[PET-OMAD-S (machine-learned potential)] CaAg2La in Fm-3m: longitudinal sound speed in the polycrystalline material = 3.372 km/s, shear sound speed (polycrystalline) = 1.701 km/s, θ_D from the mean sound velocity = 192.1 K
[GGA-PBEsol] K2PdS2 in Pbam: longitudinal sound speed in the polycrystalline material = 4.077 km/s, shear sound speed (polycrystalline) = 2.175 km/s, θ_D from the mean sound velocity = 251.1 K
[GGA-PBEsol] Zr3NbTa2Au4 in Amm2: longitudinal sound speed in the polycrystalline material = 4.169 km/s, shear sound speed (polycrystalline) = 1.975 km/s, θ_D from the mean sound velocity = 250.4 K
[HSE] MgNi2Al in Fm-3m: longitudinal sound speed in the polycrystalline material = 5.761 km/s, shear sound speed (polycrystalline) = 2.703 km/s, θ_D from the mean sound velocity = 389.3 K